Computed values

- Sr₄SnBi (space group #123): r2SCAN spontaneous magnetization 0.033 T, DOS spin polarization at E_F 8 %
- Bi₄Al₇CrO₁₈ (space group #3): HSE06 largest absolute integrated magnetization in any Cr atomic sphere 2.43 μB
- ScZrMoO₆ (space group #102): r2SCAN+U bulk modulus divided by modulus of rigidity 2.23, speed of sound (longitudinal) 8.19 km/s, transverse sound velocity 4.34 km/s, average speed of sound 4.85 km/s, T_Debye 630 K, minimum lattice thermal conductivity 1.8 W/(m·K)
- R-3 ZnTiO3(0001) on Fm-3m MgS(100): r2SCAN+rVV10 with HSE06 band edges valence band offset (ZnTiO₃ relative to MgS) -1.71 eV, conduction band offset (ZnTiO₃ relative to MgS) -0.79 eV
- alumina (Al₂O₃) (space group #12), conduction electrons: HSE06 + SOC thermoelectric power at 900 K and a carrier density of 1e+18 cm⁻³ -515 uV/K, thermoelectric power at 900 K and a carrier density of 1e+19 cm⁻³ -318 uV/K, thermoelectric power at 900 K and a carrier density of 1e+20 cm⁻³ -138 uV/K
- K₂Na₂ZnCd₃Bi₂Sb₂ (space group #8): PET-OMat-S (machine-learned potential) transverse elastic wave velocity in the polycrystal 1.400 km/s, θ_D from the mean sound velocity 146.4 K
- NaSrRhF6 (space group P312), La substituting for Sr, 25% La: PBEsol net spin magnetization integrated over the cell 1 μB, maximum site-projected spin moment 0.351 μB
- IrSn2 (space group Fm-3m), (100) surface, ending in half a plane of Ir over 2 Sn: r2SCAN directionally averaged tensile surface stress -0.4 N/m
- Ca₆Ag₂Al (space group #69): r2SCAN L* 88, a* coordinate in CIELAB color space -4, CIE b* 22, CIELAB chroma C* 22
- LaInAl (space group #71): r2SCAN (remark: metallic, and in good metals electrons carry most of the heat) bulk modulus divided by modulus of rigidity 1.38, speed of sound (longitudinal) 4.58 km/s, transverse sound velocity 2.79 km/s, average speed of sound 3.08 km/s, T_Debye 303 K, minimum lattice thermal conductivity 0.62 W/(m·K)
- La2RhAu3Ga4 (space group P-4m2): r2SCAN L* 79, a* coordinate in CIELAB color space -1, CIE b* 6, CIELAB chroma C* 6
- monoclinic strontium metaniobate, (101̄) face, O (out of Nb₂O) termination above O, O, O, 2 Nb (out of Nb₂O) and O: r2SCAN γ_surf 1.04 J m-2
- Mg₇Ga₂ (space group #162): r2SCAN enthalpy of formation -0.02 eV/atom
- KLaSiS4 (space group P21): r2SCAN net spin moment 0.00 μB per atom
- YSiO₂N (space group #63): r2SCAN (remark: has imaginary modes) minimum phonon frequency (negative if imaginary) -22 1/cm, ω_max 1103 1/cm, highest Γ-point LO phonon wavenumber 1103 1/cm
- cubic silicon diphosphide: AM05 enthalpy of formation -0.22 eV/atom
- Bi₂Se (space group #164): HSE06 calculated band gap 0.00 eV
- tychite (Na₆Mg₂(CO₃)₄(SO₄)): HSE06 calculated E_g (direct) 6.58 eV, calculated fundamental gap including spin–orbit effects 6.58 eV
- TiNiRhPt (space group Pmmm): r2SCAN L* 85, a* coordinate in CIELAB color space 1, CIE b* -2, CIELAB chroma C* 3
- Hf₃IrPdIn₃ (space group #174): MS-B86bl electronic density of states near the Fermi level (within about 0.2 eV) 0.381 states/eV per atom
- NaLaCdCl₆ (space group #163): r2SCAN+rVV10 m_h* (ab plane) 19 mₑ, c-axis hole effective mass 2.7 mₑ
- ZnGaOF₃ (space group #31), (010) face: band alignment in G0W0 (on r2SCAN's bands) surface ionization energy (G0W0) 9.85 eV, EA (G0W0, most stable surface) 4.02 eV
- Ta5Fe4Ru (space group P4/mmm): r2SCAN Ta 5d orbital occupancy per atom 4.0, Ta 5d-band center vs. E_F (occupied states) -2.93 eV, Fe 3d orbital occupancy per atom 6.8, Fe 3d-band center vs. E_F (occupied states) -2.24 eV, Ru 4d orbital occupancy per atom 7.3, Ru 4d-band center vs. E_F (occupied states) -3.55 eV
- BaMg2Sn4 (space group Immm): r2SCAN Ba 5p orbital occupancy per atom 6.0, Ba 5p-band center vs. E_F (occupied states) -14.35 eV, Sn 5s orbital occupancy per atom 1.7, Sn 5s-band center vs. E_F (occupied states) -7.22 eV, Sn 5p orbital occupancy per atom 3.3, Sn 5p-band center vs. E_F (occupied states) -2.46 eV